{"compound": "tetragonal BaNi2As2", "space_group": "I4/mmm", "method": "r²SCAN", "unit cell volume [Å³]": 201.0, "number of formula units Z": 2}
{"compound": "monoclinic Cu6Ge5", "space_group": "C2/c", "method": "r²SCAN", "unit cell volume (Z = 4) [Å³]": 649.9}
{"compound": "rhombohedral TlSCN", "space_group": "R3m", "method": "r²SCAN", "unit cell volume (hexagonal axes) [Å³]": 330.4, "number of formula units Z": 3, "volume per atom [Å³]": 27.53}
{"compound": "monoclinic Cu2HgGeSeTe3", "space_group": "Cm", "method": "GGA-PBEsol", "unit cell volume [Å³]": 426.2, "number of atoms in the cell": 16}